r2SCAN gives BeNa2B2O5 (space group No. 4) a calculated band gap of 4.10 eV. HSE06 gives CdZr5 (space group No. 65) a calculated band gap of 0.00 eV. HISS predicts that SnHg5Ca5Li (space group No. 44) has a calculated band gap of 0.00 eV. HSE06 gives Ga2Ag2GeO6 (space group No. 12) (at 12 GPa) a calculated band gap of 2.62 eV. revTPSS gives NbTlO4 (space group No. 13) a calculated band gap of 2.30 eV. evGW0 predicts that chalcopyrite SnBeP2 has a calculated band gap of 1.88 eV. PBEsol0 gives InGa4P3Sb2 (space group Imm2) (+1.6% uniaxial strain along [001], other dimensions held) (remark: doubtful: the k-points may have missed a band edge, or a crossing of bands) a calculated band gap of 1.23 eV. PBEsol gives Fe5B2 (space group No. 15) a calculated band gap of 0.00 eV.